DFT results

crystal & space group & theory & result \\
\hline
YMgRu & P2$_1$/c & DFT-r2SCAN & ⟨V$_{Bader}$⟩(Y) 17.5 Å3; ⟨V$_{Bader}$⟩(Mg) 9.1 Å3; ⟨V$_{Bader}$⟩(Ru) 38.4 Å3 \\
SrLaO2At & P21/m & r2SCAN+rVV10 & ⟨V$_{Bader}$⟩(Sr) 19.0 Å3; ⟨V$_{Bader}$⟩(La) 22.0 Å3; ⟨V$_{Bader}$⟩(O) 17.1 Å3; ⟨V$_{Bader}$⟩(At) 56.9 Å3 \\
Y$_5$Mg & C2/m & DFT-r2SCAN & ⟨V$_{Bader}$⟩(Y) 30.7 Å3; ⟨V$_{Bader}$⟩(Mg) 35.5 Å3 \\
CsAg$_3$HfS$_4$ & P$\bar{4}$3m & r2SCAN+rVV10 & ⟨V$_{Bader}$⟩(Cs) 40.1 Å3; ⟨V$_{Bader}$⟩(Ag) 26.1 Å3; ⟨V$_{Bader}$⟩(Hf) 13.7 Å3; ⟨V$_{Bader}$⟩(S) 31.2 Å3 \\
ZrIrZn2 & Pmmn & DFT-r2SCAN & ⟨V$_{Bader}$⟩(Zr) 13.1 Å3; ⟨V$_{Bader}$⟩(Ir) 22.6 Å3; ⟨V$_{Bader}$⟩(Zn) 13.6 Å3 \\
Sr$_3$Pt$_4$Zn$_7$ & C2/m & DFT-r2SCAN & ⟨V$_{Bader}$⟩(Sr) 17.5 Å3; ⟨V$_{Bader}$⟩(Pt) 26.8 Å3; ⟨V$_{Bader}$⟩(Zn) 16.3 Å3 \\
Ra$_2$UTiO$_6$ & I4/mmm & r2SCAN+U & ⟨V$_{Bader}$⟩(Ra) 25.1 Å3; ⟨V$_{Bader}$⟩(U) 14.8 Å3; ⟨V$_{Bader}$⟩(Ti) 8.4 Å3; ⟨V$_{Bader}$⟩(O) 13.6 Å3 \\
garnet-type Ca$_3$In$_2$Ge$_3$O$_{12}$ & - & DFT-r2SCAN & ⟨V$_{Bader}$⟩(Ca) 11.6 Å3; ⟨V$_{Bader}$⟩(In) 11.2 Å3; ⟨V$_{Bader}$⟩(Ge) 8.0 Å3; ⟨V$_{Bader}$⟩(O) 14.1 Å3 \\